Calculated properties

r²SCAN with spin–orbit coupling run on orthorhombic V₆MnRh in Amm2 finished: MCA constant = 0.043 MJ/m³, E_MAE = 0.028 meV per magnetic atom
r2SCAN run on tetragonal MnCu₃Al₄ in P4/mmm, (110) surface plane, 10.3 Å film finished: near-E_F spin polarization = -14.53 %, largest local spin magnetic moment μ_spin = 3.827 Bohr magnetons
r²SCAN+D4 run on L12 CrPt₃ finished: site-resolved spin magnetic moment of Cr = 3.12 Bohr magnetons, site-resolved spin magnetic moment of Pt = 0.05 Bohr magnetons; vs expt.: ordered moment = 2.22 μB (for Cr, 300 K, ordered alloy), ordered moment = 0.27 μB (Cu3Au type, for Pt, ordered state)
Stillinger-Weber (force field) run on Hg4S3Te in P3m1 finished: bulk modulus = 60 GPa
r2SCAN run on monoclinic CdV₂O₆ in C2/m finished: B = 21.1 GPa
r2SCAN run on tetragonal BaZn₃Al₄ in P4/mmm finished: enthalpy of formation = -0.18 eV per atom
r2SCAN run on LuHSe in P-6m2 finished: valence-band separation E_v1 − E_v2 = 1.16 eV
r2SCAN run on orthorhombic Y₃Ni₄In₄ in Immm finished: real permittivity ε′ at 633 nm = -2.4, imaginary part of the relative permittivity at 633 nm = 18
r²SCAN with spin–orbit coupling run on CuAuTeSe3 in P21/m (remark: The undoped crystal's own electrons and holes change the coefficient by 10 μV/K or more up to 10¹⁹ per cm³ at 300 K, up to 10²⁰ at 600 K and up to 10²⁰ at 900 K, and the second set's often at heavier doping and lower temperature too. Those values, of which some even have their sign reversed, hang on the gap, and on giving electrons and holes the same relaxation time. r2SCAN usually makes a gap too narrow. HSE06 gives these bands a gap of 0.37 eV) finished: intrinsic S at T = 300 K (DOS scattering model) = -16 μV K⁻¹, intrinsic S at T = 600 K (DOS scattering model) = -45 μV K⁻¹, intrinsic S at T = 900 K (DOS scattering model) = -58 μV K⁻¹
r2SCAN run on rhombohedral LaAlH₆ in R-3m finished: enthalpy of formation = -0.43 eV per atom
PET-OMat-S (machine-learned potential) run on triclinic Ti₁₀ON in P-1, -1% uniaxial strain along [001] finished: energy difference ΔE with respect to the unstrained lattice = 0.888 meV per atom, uniaxial tensile stress (negative in compression) = -1.877 GPa
PET-OMAD-S+D3(BJ) (machine-learned potential) run on SiSSe in Ima2, -1% biaxial strain in the (010) plane (remark: doubtful: it relaxed to a cell whose proportions differ from the given one's by over 8%; without LO-TO splitting) finished: highest optical phonon frequency at Γ = 579 cm^-1
PBEsol run on NiAs-type VP in P63/mmc finished: magnetic moment = 0.00 μB per atom
r²SCAN+U run on orthorhombic Gd₃FeO₆ in Cmc2₁, at 600 K finished: phonon frequency at which cumulative κ_lat reaches 50% of the total = 51 cm^-1, phonon frequency at which cumulative κ_lat reaches 90% of the total = 149 cm^-1
GW (G₀W₀@r²SCAN) run on NaCd4P3 in R-3m finished: Z_VBM = 0.73, spectral weight of the quasiparticle peak at the CBM = 0.75
r²SCAN+rVV10 run on orthorhombic Na₄SnTe₄ in P2₁2₁2₁ finished: shortest Sn–Te bond length = 2.76 Å, shortest Na–Te bond length = 3.07 Å
r²SCAN+rVV10 run on cubic Ca₄P₂Te in Fd-3m finished: enthalpy of formation = -1.43 eV per atom
r2SCAN run on tetragonal Mg₄CuIn₃ in P4/mmm finished: bulk modulus = 52 GPa
r²SCAN+rVV10 with HSE06 band edges run on CsTmZnTe3 in Cmcm, Zr on Tm's site finished: ZPL for capture of a valence-band hole (initial charge state 0) = 1.14 eV, Franck-Condon shift d_FC for capture of a hole by a center of charge 0 = 0.25 eV, average phonon energy for hole capture in charge state 0 = 17 meV, lower limit of the Huang-Rhys parameter for hole capture at q = 0 = 15.2, classical barrier for nonradiative hole capture in charge state 0 = 0.77 eV, emission peak energy for radiative hole capture in charge state 0 = 0.88 eV
r²SCAN with HSE06 band edges run on rhombohedral ZnAlAsSe in R3m, arsenic antisite on the selenium site finished: number of unpaired spins in charge state 0 = 1, number of unpaired spins in charge state -1 = 0.00
r2SCAN run on cubic CoZr₆Cl₁₅ in Im-3m finished: B/G = 1.56, speed of sound (longitudinal) = 4.18 km/s, transverse speed of sound = 2.46 km/s, mean sound speed = 2.72 km/s, characteristic Debye temperature Θ = 279 K, amorphous limit of the lattice thermal conductivity = 0.60 W m-1 K-1
r2SCAN run on α-quartz SiO₂, aluminum-copper pair (Al(Si)–Cuᵢ) finished: association energy (isolated defects minus complex) for Al(Si)⁻ + Cuᵢ²⁺ ⇌ (Al(Si)-Cuᵢ)⁺ = 2.69 eV, association energy (isolated defects minus complex) for Al(Si)⁻ + Cuᵢ⁺ ⇌ (Al(Si)-Cuᵢ)⁰ = 1.41 eV
r2SCAN run on tetragonal Th₂RuPt₃Si₄ in P-4m2 finished: ħω_p (intraband, unscreened) = 3.41 eV, lowest bare plasma energy over all polarisations = 2.24 eV, lowest plasmon excitation energy = 17.74 eV, solar absorptance α_s (opaque) = 50 %, daylight transmittance of a 10 nm film = 22 %, width of the hyperbolic frequency range = 0.00 eV
HSE06 with spin–orbit coupling run on monoclinic SrSnSiO₅ in C2/c, free carriers (electrons) finished: thermopower S with 1e+18 carriers/cm³ at 600 K = -474 μV K⁻¹, thermopower S with 1e+19 carriers/cm³ at 600 K = -279 μV K⁻¹, thermopower S with 1e+20 carriers/cm³ at 600 K = -110 μV K⁻¹